Computed values

Compound	Space group	System	Functional	Half the trace of the surface stress tensor (tensile positive) [N/m]
TmNi₄Au (110) surface	F4̄3m	terminated by half a plane of Ni over TmNi₂Au	r2SCAN	1.6
In₃Te₄ (101̄4) surface	R3̄m	terminated by Te over In	r2SCAN+rVV10	0.5
BaCo₂V₂O₈ (barium cobalt vanadate)	I4₁/acd	(112) surface plane, terminated by half a plane of O over O, half a plane of Ba₂O₂, V, Co, half a plane of O and O	r2SCAN+U	0.3
CsYbS₂ (101̄1) surface	R3̄m	terminated by half a plane of Cs over S	r2SCAN+rVV10	0.5
PF₅ (phosphorus pentafluoride)	I4/m	(110) surface plane, terminated by F over F and PF	r2SCAN+rVV10	0.0
corundum-type titanium(III) oxide (101̄1) surface	-	terminated by O over Ti, O and Ti	r2SCAN	0.0
KMnF₄·H₂O (101̄) surface	C2/c	terminated by H over HO	r2SCAN+U	0.2
cubic perovskite strontium cobaltite (210) surface	-	terminated by half a plane of SrO over CoO₂	r2SCAN	-0.8
Mg₅Pd₆Si (010) surface	Cmmm	terminated by 2 Mg over 2 Pd	r2SCAN	1.3
Sc₅Bi₃S (112̄2) surface	P6₃/mcm	terminated by Bi over 2 Sc	r2SCAN	1.1
InCrO₄ (001) surface	Cmcm	terminated by half a plane of In over O	r2SCAN+U	-0.5
ErCoSi	Pnma	(100) surface, ending in Si over Co	r2SCAN	1.4